Calculated properties

DFT (r2SCAN) predicts that ZrPd2Cu (space group Pmmn) has an imaginary dielectric function ε2 (interband only) at 3 eV of 18 and an imaginary dielectric function ε2 (interband only) at 5 eV of 10.
DFT (r2SCAN) gives hexagonal scandium monoselenide (space group No. 194) an imaginary dielectric function ε2 (interband only) at 0.5 eV of 13, an imaginary dielectric function ε2 (interband only) at 0.75 eV of 25, an imaginary dielectric function ε2 (interband only) at 1 eV of 28, an imaginary dielectric function ε2 (interband only) at 1.25 eV of 14, an imaginary dielectric function ε2 (interband only) at 1.5 eV of 12 and an imaginary dielectric function ε2 (interband only) at 2 eV of 11.
DFT (r2SCAN) predicts that LaPd4Zn2Al (space group R-3m) has an imaginary dielectric function ε2 (interband only) at 0.5 eV of 79, an imaginary dielectric function ε2 (interband only) at 0.75 eV of 66, an imaginary dielectric function ε2 (interband only) at 1 eV of 42, an imaginary dielectric function ε2 (interband only) at 1.25 eV of 28, an imaginary dielectric function ε2 (interband only) at 1.5 eV of 21 and an imaginary dielectric function ε2 (interband only) at 2 eV of 9.3.
DFT (r2SCAN) predicts that tetragonal BaCu5GaP2 (space group No. 123) has an imaginary dielectric function ε2 (interband only) at 0.5 eV of 11, an imaginary dielectric function ε2 (interband only) at 0.75 eV of 13, an imaginary dielectric function ε2 (interband only) at 1 eV of 16, an imaginary dielectric function ε2 (interband only) at 1.25 eV of 20, an imaginary dielectric function ε2 (interband only) at 1.5 eV of 11 and an imaginary dielectric function ε2 (interband only) at 2 eV of 12.